Computed values

formula  symmetry  functional  remark  result
InGaAlAs3  P3m1  DFT-r2SCAN  -  unit cell volume 147.9 Å³; number of formula units Z 1; volume per atom 24.65 Å³
Ge3SSeTe  P3m1  DFT (LDA)  -  cell volume (Z = 1) 132.1 Å³
K2Cd3Te4  P42/mcm  r2SCAN+rVV10  -  cell volume V 618.5 Å³; number of formula units Z 2
Pb4S3Se  Fmmm  DFT-PBE  -  cell volume V 887.9 Å³; number of formula units Z 4
GaIn2B2N5  Cm  DFT-r2SCAN  -  unit cell volume 204.2 Å³; number of formula units Z 2; volume per atom 10.21 Å³
LiNiMnO4  Imma  DFT-r2SCAN  -  cell volume V 265.4 Å³; number of formula units Z 4; volume per atom 9.480 Å³
Ba3Mg4Cd2As6  I4/mmm  HSE06+D3  -  unit-cell volume (Z = 2) 730.8 Å³
Hf4PtCd  C2/m  SevenNet-l3i5 (machine-learned potential)  doubtful: it relaxed to a cell whose proportions differ from the given one's by over 8%  volume of the conventional unit cell (12 atoms) 250.0 Å³
Sc4P3Bi  Pm-3m  DFT-HSE06  -  conventional cell volume 166.4 Å³; number of formula units Z 1
rock-salt tin monophosphide  -  PET-MAD-S 1.6 (machine-learned potential)  -  unit cell volume (Z = 4) 171.0 Å³
Rb2TiWN4  I-4  DFT-PBEsol  -  volume of the unit cell 292.9 Å³; number of atoms in the cell 16
Rb4K4Pt  I4/m  DFT-r2SCAN  -  cell volume V (18 atoms) 1228 Å³; volume per atom 68.20 Å³
MnRhNiSn  F-43m  SevenNet-0 (machine-learned potential)  -  cell volume 237.3 Å³; number of atoms in the cell 16
K3ScV2O8  P-3m1  PET-MAD-S 1.6+D3(BJ) (machine-learned potential)  -  unit cell volume 209.4 Å³; number of formula units Z 1
Ca2BiS  R-3m  DFT-r2SCAN  -  volume of the unit cell (hexagonal axes, 12 atoms) 334.2 Å³; volume per atom 27.85 Å³
ErPt5  P6/mmm  DFT-PBEsol  -  unit-cell volume (6 atoms) 106.2 Å³
PaPtGe  P-6m2  DFT-r2SCAN  -  volume of the unit cell 60.27 Å³; number of atoms in the cell 3
Hf4TaC5  I4/mmm  MACE-MPA-0 (machine-learned potential)  -  unit cell volume 244.6 Å³; number of formula units Z 2
La4PtNi2Pd  Pmm2  HISS  -  unit cell volume (8 atoms) 196.8 Å³; volume per atom 24.60 Å³
AuCuSn8  C222  MACE-MPA-0 (machine-learned potential)  -  conventional cell volume 508.5 Å³; number of formula units Z 2
ordered SrHf0.5Ti0.5O3  I4/m  CHGNet 0.3.0 (machine-learned potential)  -  volume of the unit cell (20 atoms) 261.7 Å³
ordered GeS0.6Te0.4  Immm  DFT-PBEsol  -  volume of the conventional unit cell 434.5 Å³; number of atoms in the cell 20; volume per atom 21.72 Å³
Mg6PdPt5  Cmmm  DFT-r2SCAN  -  cell volume (Z = 2) 371.5 Å³; volume per atom 15.48 Å³
ordered In0.4Al0.6N  P63/mmc  DFT-r2SCAN  -  unit-cell volume 291.8 Å³; number of atoms in the cell 20; volume per atom 14.59 Å³